First-principles data

1. tetragonal SrC2: MS2 calculated bandgap energy 2.2 eV
2. HfNbO4 (No. 109): HSE06 calculated bandgap energy 1.5 eV
3. Rb3Ho2YSe6 (No. 12): HSE06 (remark: 4f levels left out) calculated bandgap energy 2.7 eV
4. Cu2In2Te3S (No. 5): HSE06 calculated bandgap energy 1.0 eV